Calculated properties

At the MACE-MPA-0+D3(BJ) (machine-learned potential) level, Hg2Te2SeS3 (Cm) (remark: doubtful: it relaxed to a cell whose proportions differ from the given one's by over 8%) shows a conventional cell volume of 408.4 Å³, a number of atoms in the cell of 16 and a volume per atom of 25.52 Å³.
According to r2SCAN+rVV10, LiMgPtCd (F-43m) has a unit cell volume (Z = 4) of 263.0 Å³.
According to PBEsol, TaCo2Al3 (P4/mmm) has a cell volume (6 atoms) of 77.45 Å³.
At the optPBE-vdW level, Li2TlPBr6 (R-3) shows a conventional cell volume (hexagonal axes) of 915.8 Å³ and a number of atoms in the cell of 30.
According to PBEsol, CoNiAl3 (P3m1) has a unit cell volume of 66.99 Å³ and a number of formula units Z of 1.
According to r2SCAN0, KAg2SbS4 (I-42m) has a unit cell volume of 406.7 Å³ and a number of formula units Z of 2.
According to r2SCAN, Ca3W2P6 (I4/mmm) has a conventional cell volume of 494.2 Å³ and a number of formula units Z of 2.
According to r2SCAN, CaSc3Fe (Pm-3m) has a unit cell volume of 125.1 Å³ and a number of atoms in the cell of 5.